Meep, on r2SCAN predicts that Ca3YSi4 [Pmm2] has a wire-grid extinction ratio at 365 nm of 31.8 dB and a wire-grid transmittance at 365 nm of 65 %. Meep, on r2SCAN+rVV10 predicts that Ir2Te5 [Pnnm] has a wire-grid extinction ratio at 365 nm of 37.6 dB and a wire-grid transmittance at 365 nm of 64 %. Meep, on r2SCAN+rVV10 predicts that tetragonal Ni₆SbTe₂ [No. 119] has a wire-grid extinction ratio at 365 nm of 17.5 dB and a wire-grid transmittance at 365 nm of 64 %. Meep, on r2SCAN gives CaLuMn4Si4 [P4/mmm] a wire-grid extinction ratio at 365 nm of 30.2 dB and a wire-grid transmittance at 365 nm of 65 %.